Computed values

At the r2SCAN+rVV10 level, Ba1 Bi2 O1 Sr3 [I4mm] shows a linear pressure coefficient of Eg of -50.6 meV/GPa, a computed change in band gap per unit volumetric strain of 1.91 eV, a computed aV (lowest direct gap) of 1.91 eV and a bulk modulus −V(∂P/∂V) of 37.7 GPa.
According to r2SCAN+U, Co1 Cu1 O8 P2 [P2₁/m] has a linear pressure coefficient of Eg of -15.8 meV/GPa, a computed change in band gap per unit volumetric strain of 0.69 eV, a computed aV (lowest direct gap) of 0.89 eV, a logarithmic volume derivative of the magnetic moment of -0.05 and a bulk modulus −V(∂P/∂V) of 43.9 GPa.
According to r2SCAN+rVV10, Sn1 Sr5 Te6 [C2/m] has a linear pressure coefficient of Eg of -91.3 meV/GPa, a computed change in band gap per unit volumetric strain of 3.46 eV, a computed aV (lowest direct gap) of 3.14 eV and a bulk modulus −V(∂P/∂V) of 37.8 GPa.
At the r2SCAN+rVV10 level, MgHg3Se4 [I-42m] shows a linear pressure coefficient of Eg of 39.8 meV/GPa, a computed change in band gap per unit volumetric strain of -2.09 eV, a computed aV (lowest direct gap) of -2.09 eV and a bulk modulus −V(∂P/∂V) of 52.4 GPa.